Task: estimate the PET-OMat-S (machine-learned potential) result for shandite-type Ni3Sn2S2.
Answer: volume of the conventional unit cell (hexagonal axes, 21 atoms) 349.5 Å³ and volume per atom 16.64 Å³

Task: estimate the DFT (r2SCAN) result for Ga4TiO8 in C2/m, no. 12.
Answer: volume of the unit cell (Z = 2) 290.1 Å³

Q: What does r2SCAN+rVV10 give for MgSnGe2O4 in I4mm, no. 107?
A: The unit cell volume is 240.2 Å³ and the number of formula units Z is 2.

Task: estimate the PET-OMAD-S+D3(BJ) (machine-learned potential) result for wurtzite beryllia.
Answer: unit cell volume (Z = 2) 27.03 Å³

Q: What does DFT (r2SCAN) give for GeSb2Se2Te2 in I-4m2, no. 119?
A: The unit-cell volume is 398.5 Å³ and the number of atoms in the cell is 14.

Task: estimate the DFT (r2SCAN) result for Cs2SnGe in I-4c2, no. 120.
Answer: volume of the unit cell 2772 Å³ and number of formula units Z 16

Q: What does DFT (LDA) give for Cr4OS3Br4 in Pmm2, no. 25?
A: The unit cell volume (Z = 1) is 239.9 Å³ and the volume per atom is 19.99 Å³.

Task: estimate the MACE-MPA-0 (machine-learned potential) result for Rb3As2 in C2/c, no. 15.
Answer: volume of the conventional unit cell (Z = 4) 778.3 Å³

Q: What does MACE-MPA-0 (machine-learned potential) give for MgCd5Se6 in R3, no. 146?
A: The unit-cell volume (hexagonal axes, 36 atoms) is 1071 Å³.

Task: estimate the hybrid DFT (HSE06) result for magnesium molybdate (MgMoO4) in P-1, no. 2.
Answer: unit cell volume 130.7 Å³ and number of atoms in the cell 12

Q: What does EAM (force field) give for Pt2Pd2Co3Ni in C2/m?
A: The cell volume V is 206.5 Å³ and the number of atoms in the cell is 16.

Q: What does WC give for SrCaAg2Ga2 in P-3m1?
A: The unit cell volume (6 atoms) is 139.3 Å³.